Calculated properties

## NaSnN in P63mc, No. 186
DFT-r2SCAN results
unit cell volume: 104.6 Å³
number of atoms in the cell: 6

## HfTiTa8Mo2 in P-1
N12 results
unit cell volume: 209.1 Å³
number of formula units Z: 1
volume per atom: 17.42 Å³